| Compound | Symmetry | System | Method | Remark | Result |
|---|---|---|---|---|---|
| α-quartz SiO2 | P3221 | C on Si's site next to interstitial F | PBE0 | C_Si–F_i(+1) can rearrange into a lower defect; C_Si–F_i can rearrange into a lower defect; F_i(+1) can rearrange into a lower defect; F_i can rearrange into a lower defect | binding energy E_b for C_Si[0] + F_i[1+] ⇌ (C_Si-F_i)[1+] (> 0 is attractive) 1.86 eV |
| bcc niobium(110)/rocksaline MgMoN2(10-10) interface | - | - | r²SCAN+rVV10 | this method failed a lab check: work of separation | work of separation 2.41 J/m^2 |
| L10-ordered IrMn | - | +5.4% shear, axes [110] and [001] | rSCAN | - | net spin moment 0.00 μB per atom |
| Li4Ba3Sn8 | C2/m | - | HSE06 + spin-orbit coupling | - | Seebeck coefficient along the maximum-conductivity direction at zero doping and T = 300 K -59 μV/K; Seebeck coefficient along the maximum-conductivity direction at zero doping and T = 600 K -80 μV/K; Seebeck coefficient along the maximum-conductivity direction at zero doping and T = 900 K -80 μV/K; intrinsic S at T = 300 K along the principal axis with the second-largest σ -19 μV/K; intrinsic S at T = 600 K along the principal axis with the second-largest σ -24 μV/K; intrinsic S at T = 900 K along the principal axis with the second-largest σ -14 μV/K |